Calculated properties

r²SCAN+U gives tetragonal TaTiMnO6 (P42nm, No. 102) a number of electrons in occupied 3d states per Mn atom of 4.9, a Mn 3d-band center vs. VBM (occupied states) of -3.92 eV, a number of electrons in occupied 3d states per Ti atom of 1.8, a Ti 3d-band center vs. VBM (occupied states) of -4.35 eV, a number of electrons in occupied 5d states per Ta atom of 2.3 and a Ta 5d-band center vs. VBM (occupied states) of -4.95 eV.
r2SCAN meta-GGA predicts that orthorhombic Zr2GdF11 (Ibam, No. 72) has a number of electrons in occupied 2p states per F atom of 5.5 and a F 2p-band center vs. VBM (occupied states) of -1.57 eV.
r²SCAN+rVV10 gives triclinic C8H10FeO4 (P-1, No. 2) a number of electrons in occupied 2p states per O atom of 4.7 and an O 2p-band center vs. VBM (occupied states) of -5.93 eV.
r2SCAN meta-GGA predicts that rhombohedral Zn3MnZr2 (R-3m, No. 166) has a number of electrons in occupied 4d states per Zr atom of 3.5, a Zr 4d-band center vs. E_F (occupied states) of -1.45 eV, a number of electrons in occupied 3d states per Mn atom of 5.6, a Mn 3d-band center vs. E_F (occupied states) of -2.87 eV, a number of electrons in occupied 3d states per Zn atom of 9.9 and a Zn 3d-band center vs. E_F (occupied states) of -7.18 eV.